Calculations on CdHf$_{3}$N$_{4}$ [Pm$\bar{3}$m] with PBEsol yield a unit cell volume (8 atoms) of 94.16 Å³.

Calculations on Pb$_{3}$Mg$_{2}$S$_{5}$ [C2/m] with PBEsol yield a unit cell volume (Z = 2) of 452.6 Å³ and a volume per atom of 22.63 Å³.

With PET-OMAD-S (machine-learned potential), we obtain for HfPtSiP [P4/nmm] a unit-cell volume of 125.1 Å³, a number of formula units Z of 2 and a volume per atom of 15.64 Å³.

With SevenNet-0 (machine-learned potential), we obtain for LaLu$_{3}$O$_{6}$ [Pmn2$_{1}$] a unit cell volume (Z = 2) of 258.5 Å³.

Calculations on AgIn3As2S2 [P-4m2] with HSE06 yield a cell volume of 213.2 Å³, a number of formula units Z of 1 and a volume per atom of 26.64 Å³.

Calculations on HfTaZn [Ima2] with HSE06 yield a volume of the conventional unit cell (Z = 4) of 216.6 Å³.

Calculations on RaPb$_{2}$Bi$_{2}$Sb$_{2}$ [R$\bar{3}$m] with r²SCAN+rVV10 yield a unit cell volume (hexagonal axes, Z = 3) of 774.9 Å³ and a volume per atom of 36.90 Å³.

Calculations on BaHPO$_{4}$·H$_{2}$O [P1] with r²SCAN+rVV10 yield a unit cell volume (Z = 1) of 111.0 Å³.

With MACE-MPA-0 (machine-learned potential), we obtain for Li2Zn2AlSb [R3m] a volume of the unit cell (hexagonal axes) of 346.3 Å³, a number of formula units Z of 3 and a volume per atom of 19.24 Å³.

Calculations on Li$_{4}$MgZnSiGeO$_{8}$ [Pm] with PBEsol yield a unit cell volume of 167.1 Å³ and a number of formula units Z of 1.

With r²SCAN, we obtain for Ti$_{2}$Co [I4/mmm] a unit-cell volume of 86.64 Å³ and a number of atoms in the cell of 6.

Calculations on CdPbSSe [R3m] with PET-OMat-S (machine-learned potential) yield a unit cell volume (hexagonal axes) of 782.6 Å³ and a number of formula units Z of 6.

Calculations on Li$_{3}$ZnF$_{6}$ [R3] with vdW-DF-cx yield a unit cell volume (hexagonal axes) of 302.4 Å³, a number of formula units Z of 3 and a volume per atom of 10.08 Å³.

With r²SCAN, we obtain for VGa$_{2}$ [P6/mmm] a cell volume (3 atoms) of 42.93 Å³.

With r²SCAN, we obtain for La$_{2}$Ru$_{4}$GeSb$_{3}$ [P$\bar{4}$m2] a cell volume V (Z = 1) of 209.6 Å³.

Calculations on CoNiCu [P3m1] with PBEsol yield a unit cell volume (3 atoms) of 32.03 Å³.

Calculations on WPd$_{5}$Te [P4/mmm] with r²SCAN yield a unit-cell volume (7 atoms) of 121.5 Å³ and a volume per atom of 17.36 Å³.

With PET-OMat-S (machine-learned potential), we obtain for PtAu3Pd2Cu6 [I4mm] a volume of the conventional unit cell (24 atoms) of 341.9 Å³.

Calculations on w-boron nitride [P6$_{3}$mc] with AM05 yield a volume of the conventional unit cell (4 atoms) of 23.49 Å³ and a volume per atom of 5.873 Å³.

With r²SCAN, we obtain for NaCl-type indium phosphide a cell volume of 166.0 Å³ and a number of atoms in the cell of 8.

With N12, we obtain for Na$_{2}$TlInBr$_{4}$ [P2/m] a volume of the conventional unit cell (Z = 1) of 251.1 Å³.

With HSE06, we obtain for ordered In$_{0.2}$Ga$_{0.8}$P$_{0.2}$Sb$_{0.8}$ [I$\bar{4}$] a unit cell volume of 559.6 Å³ and a number of atoms in the cell of 20.

Calculations on Zr5Si [Cmmm] with BEEF-vdW yield a unit cell volume (Z = 2) of 252.7 Å³ and a volume per atom of 21.06 Å³.

Calculations on CaAg2Zn2 [I4/mmm] with PBEsol yield a cell volume of 194.3 Å³ and a number of formula units Z of 2.